Calculated properties

amorphous Zr61Ti21Y18 oxide
functional: r2SCAN+rVV10
remark: a learned potential made the glass
dens.: 5.131 g/cc
modulus of elasticity: 129.060 GPa
average coordination number of the cations: 6.338
mean nearest-neighbour bond distance: 2.131 angstrom
E_form: -3.631 eV per atom

Hg2Zn3S4Se(100) surface in I-4m2, 3.9 Å film
functional: DFT-PBEsol
surface ionization energy: 5.62 eV

Y4Co2Ga5 in P2/m
functional: DFT-r2SCAN
shortest Co–Co distance: 2.35 angstrom
nearest-neighbour bond length d(Co–Ga): 2.66 angstrom
shortest Ga–Ga distance: 2.69 angstrom
nearest-neighbour bond length d(Y–Co): 2.83 angstrom

Sr5CaAl2O8F2 in Fmm2
functional: DFT-r2SCAN
largest linear electro-optic coefficient: 0.72 pm/V
(n³r)_max: 4.09 pm/V
maximum electro-optic figure of merit n³r/ε (ε along the field): 0.25 pm/V

Y6Ge3S14 in P3, electrons
functional: r2SCAN with spin–orbit coupling
max. power factor/τ (T = 300 K): 9.2 ×10¹⁰ W/(m K² s)
max. power factor/τ (T = 600 K): 15 ×10¹⁰ W/(m K² s)
max. power factor/τ (T = 900 K): 19 ×10¹⁰ W/(m K² s)

C18H4Cl4N4S4 in P-1
functional: r2SCAN+rVV10
energy separation ΔE to the next valence band: 1.32 eV

interface of MgS with Hg0.25Zn0.4375Cd0.3125S, strained to MgS (001)
functional: HSE06 with spin–orbit coupling
conduction-band edge of Hg0.25Zn0.4375Cd0.3125S above that of MgS: -1.454 eV
valence-band edge of MgS above that of Hg0.25Zn0.4375Cd0.3125S: -1.119 eV
computed bandgap of MgS: 4.539 eV
computed bandgap of Hg0.25Zn0.4375Cd0.3125S: 1.967 eV

Ag2Zn(CO3)2 in C2/m
functional: DFT-r2SCAN
convex hull distance ΔE_hull: 73 meV/atom
cohesive energy (E_coh): 4.70 eV per atom
crystallographic density Dx: 5.44 g/cc

Hf3GeO8 in I-42m, V_Hf defect, site 2a at 0 0 0
functional: r2SCAN with HSE06 band edges
remark: further charges may be stable
(2+/3-) transition level above the valence band: 1.42 eV
(2+/3-) transition level below the conduction band: 4.96 eV
(3-/4-) transition level above the valence band: 1.54 eV
(3-/4-) transition level below the conduction band: 4.85 eV

zinc blende cadmium selenide in F-43m, +2.25% uniaxial strain along [111], other dimensions held
functional: DFT-PBEsol
computed VBM–CBM gap: 0.41 eV
experiment: unstrained CdSe (zincblende, F-43m): band gap = 1.7 eV (300 K)

CsRbCo2Cl8 in P-1
functional: DFT-HSE06
size of the largest magnetic moment inside any cobalt atomic sphere: 2.93 μB
size of the largest magnetic moment inside any chlorine atomic sphere: 0.17 μB

BaPdF6 in R-3
functional: r2SCAN with spin–orbit coupling
electronic band gap at the r2SCAN+SOC level: 2.65 eV

iron indium sulfide in I-42m, at 600 K
functional: r2SCAN+rVV10
lattice thermal conductivity (κl) along [100]: 3.6 W m⁻¹ K⁻¹
phonon thermal conductivity along b: 3.6 W m⁻¹ K⁻¹
κph ∥ c: 3.3 W m⁻¹ K⁻¹

Fe3Al5(110) surface in P4/mmm, 6.2 Å film
functional: PBEsol+DMFT
maximum long-time d-shell magnetic moment in the paramagnetic phase: 1.449 μB
instantaneous d-shell moment (maximum over sites): 2.100 μB
quasi-particle mass in units of the bare band mass: 2.646

SrLa3Pd8 in P3m1
functional: DFT-r2SCAN
DOS(EF): 0.65 per eV per atom

Ca3Au3Zn2 in Cmcm
functional: DFT-r2SCAN
luminous transmittance T_lum for a 10 nm thin film: 34 %
spectral extent of optical hyperbolicity: 0.00 eV
mean imaginary part of the interband dielectric function from 800 to 2500 nm: 42